First-principles data

chalcopyrite silver aluminum ditelluride was studied in r2SCAN and r2SCAN+rVV10, where its high-frequency dielectric constant ε∞ equals 7.62, its ionic dielectric constant equals 1.80, its refractive index (RI) equals 2.76, its optical birefringence equals 0.032, its reflectivity below the band gap equals 0.219 and its αel equals 19.9 Å³ per formula unit.
monoclinic NaY(PO4)F in C2/m, #12 was studied in DFT-r2SCAN, where its high-frequency dielectric constant ε∞ equals 2.77, its ionic dielectric constant equals 7.24, its refractive index (RI) equals 1.66, its optical birefringence equals 0.031, its reflectivity below the band gap equals 0.062 and its αel equals 8.51 Å³ per formula unit.
tetragonal actinium oxybromide (AcOBr) in P4/nmm, #129 was studied in DFT-HSE06, where its high-frequency dielectric constant ε∞ equals 3.98, its refractive index (RI) equals 1.99, its optical birefringence equals 0.036, its reflectivity below the band gap equals 0.110 and its αel equals 8.39 Å³ per formula unit.
Within DFT-HSE06, PbC4NH5S2 in P-1 is found to have a high-frequency dielectric constant ε∞ of 4.35, a refractive index (RI) of 2.09, an optical birefringence of 0.446, a reflectivity below the band gap of 0.124 and an αel of 21.5 Å³ per formula unit.
cubic dipotassium hexafluoromanganate (K2MnF6) in Fm-3m, #225 was studied in DFT-HSE06, where its high-frequency dielectric constant ε∞ equals 2.13, its refractive index (RI) equals 1.46, its optical birefringence equals 0.000, its reflectivity below the band gap equals 0.035 and its αel equals 8.75 Å³ per formula unit.
monoclinic SnTeSe4 in C2/m, #12 was studied in r2SCAN and r2SCAN+rVV10, where its high-frequency dielectric constant ε∞ equals 14.0, its ionic dielectric constant equals 37.1, its refractive index (RI) equals 3.74, its optical birefringence equals 1.125, its reflectivity below the band gap equals 0.334 and its αel equals 31.6 Å³ per formula unit.
Within DFT-HSE06, monoclinic AgSiF5 in C2/c, #15 is found to have a high-frequency dielectric constant ε∞ of 2.00, a refractive index (RI) of 1.42, an optical birefringence of 0.029, a reflectivity below the band gap of 0.030 and an αel of 5.81 Å³ per formula unit.
Within DFT-HSE06, monoclinic Li2Fe(SO4)2 is found to have a high-frequency dielectric constant ε∞ of 2.45, a refractive index (RI) of 1.57, an optical birefringence of 0.016, a reflectivity below the band gap of 0.049 and an αel of 11.9 Å³ per formula unit.
monoclinic Cu2Al2Te3Se in C2, #5 was studied in r2SCAN and r2SCAN+rVV10, where its high-frequency dielectric constant ε∞ equals 8.25, its ionic dielectric constant equals 1.64, its refractive index (RI) equals 2.87, its optical birefringence equals 0.019, its reflectivity below the band gap equals 0.234 and its αel equals 34.5 Å³ per formula unit.
BaLaF5 in P4/mmm was studied in DFT-r2SCAN, where its high-frequency dielectric constant ε∞ equals 2.59, its ionic dielectric constant equals 13.9, its refractive index (RI) equals 1.61, its optical birefringence equals 0.021, its reflectivity below the band gap equals 0.055 and its αel equals 9.01 Å³ per formula unit.
Within DFT-HSE06, alpha-SrGe(PO4)2 is found to have a high-frequency dielectric constant ε∞ of 2.72, a refractive index (RI) of 1.65, an optical birefringence of 0.021, a reflectivity below the band gap of 0.060 and an αel of 12.8 Å³ per formula unit.
monoclinic Sr2InF7 (strontium indium fluoride) in P21/c, #14 was studied in DFT-HSE06, where its high-frequency dielectric constant ε∞ equals 2.26, its refractive index (RI) equals 1.50, its optical birefringence equals 0.008, its reflectivity below the band gap equals 0.040 and its αel equals 9.84 Å³ per formula unit.
Au(AsF6)F in Imma was studied in r2SCAN and HSE06 (remark: has imaginary modes), where its high-frequency dielectric constant ε∞ equals 2.26, its refractive index (RI) equals 1.50, its optical birefringence equals 0.217, its reflectivity below the band gap equals 0.040, its αel equals 10.1 Å³ per formula unit and its maximum polar LO phonon wavenumber equals 759 1/cm.
Within DFT-HSE06, Li2RuF6 in P42/mnm is found to have a high-frequency dielectric constant ε∞ of 2.45, a refractive index (RI) of 1.57, an optical birefringence of 0.037, a reflectivity below the band gap of 0.049 and an αel of 7.53 Å³ per formula unit.
Within DFT-r2SCAN, tetragonal CdBeSe2 (cadmium beryllium selenide) in I-42d, #122 is found to have a high-frequency dielectric constant ε∞ of 6.14, an ionic dielectric constant of 3.33, a refractive index (RI) of 2.48, an optical birefringence of 0.093, a reflectivity below the band gap of 0.181 and an αel of 13.4 Å³ per formula unit.
monoclinic Bi2GeO5 in C2/c, #15 was studied in DFT-r2SCAN, where its high-frequency dielectric constant ε∞ equals 4.79, its ionic dielectric constant equals 35.3, its refractive index (RI) equals 2.19, its optical birefringence equals 0.064, its reflectivity below the band gap equals 0.139 and its αel equals 16.8 Å³ per formula unit.